DFT results

At the GGA-PBEsol level, tungsten iron sulfide (W3FeS4) (P-1) shows a unit-cell volume (16 atoms) of 257.4 Å³ and a volume per atom of 16.08 Å³.
At the r²SCAN level, TiSi3O8 (P3m1) shows a volume of the unit cell of 223.2 Å³ and a number of formula units Z of 1.
At the r²SCAN level, Li2TaNbO6 (R3) shows a unit cell volume (hexagonal axes) of 316.2 Å³ and a number of formula units Z of 3.
According to GGA-PBE, LaPt2CuGe (P4/nmm) has a volume of the unit cell (10 atoms) of 192.9 Å³.
According to r²SCAN, Ag2Zn3O4 (Pmmm) has a unit-cell volume of 938.2 Å³ and a number of atoms in the cell of 72.
At the r²SCAN level, WPtHg (P4/nmm) shows a unit cell volume (Z = 2) of 105.7 Å³.
At the LDA level, tin platinum selenide (Sn2PtSe6) (P-3m1) shows a volume of the conventional unit cell of 207.6 Å³ and a number of formula units Z of 1.
At the PET-OMat-S (machine-learned potential) level, Al2 Ga2 N1 P3 (P3m1) shows a conventional cell volume (Z = 1) of 145.6 Å³.
According to GGA-PBEsol, intermetallic Ti2NbAl (P4/mmm) has a conventional cell volume (4 atoms) of 65.66 Å³.
At the r2SCAN+rVV10 level, cobalt palladium silicide (CoPdSi2) (Pmc21) shows a conventional cell volume (Z = 2) of 103.4 Å³.
According to r²SCAN, rhodium cobalt germanide (Rh2CoGe) (Fm-3m) has a cell volume (Z = 4) of 211.2 Å³.
At the GGA-PBEsol level, hafnium zirconium niobium nitride (Hf2ZrNbN4) (P-6m2) shows a unit cell volume (Z = 1) of 89.80 Å³ and a volume per atom of 11.22 Å³.
According to r²SCAN, intermetallic Cs2Au2Cd3 (C2/m) has a unit-cell volume of 454.4 Å³ and a number of formula units Z of 2.
At the r²SCAN level, intermetallic Ru15Zn2Al (C2/m) shows a cell volume (Z = 4) of 979.2 Å³.
According to vdW-DF2, TlAlMo2O8 (P-3m1) has a cell volume V of 210.3 Å³ and a number of atoms in the cell of 12.
According to HSE06, lithium aluminum niobium oxide (LiAl2NbO6) (R3) has a unit cell volume (hexagonal axes, 30 atoms) of 282.7 Å³.
At the HISS level, Na6CrFeSi2C2O14 (Pm) (remark: not the ground state) shows a conventional cell volume of 297.7 Å³ and a number of formula units Z of 1.
At the GGA-PBEsol level, intermetallic VMo6Cr (Cmmm) shows a unit cell volume (16 atoms) of 232.8 Å³ and a volume per atom of 14.55 Å³.
At the LDA level, intermetallic NaAg (Fd-3m) shows a volume of the conventional unit cell of 304.3 Å³ and a number of atoms in the cell of 16.
According to SCAN, vanadium nitride (V6N) (P-31m) has a cell volume of 86.03 Å³ and a number of atoms in the cell of 7.
At the r2SCAN+rVV10 level, intermetallic Sr3Cu4Zn4 (Immm) shows a unit cell volume (22 atoms) of 439.6 Å³.
According to GGA-PBEsol, intermetallic ZrAuPb (P-6m2) has a cell volume (6 atoms) of 127.8 Å³.
At the LDA level, Al2 B3 Ga1 Sb6 (P3m1) shows a conventional cell volume of 270.4 Å³ and a number of formula units Z of 1.
According to r²SCAN, intermetallic Ca3Ni3Ga8 (Immm) has a volume of the unit cell (28 atoms) of 490.0 Å³.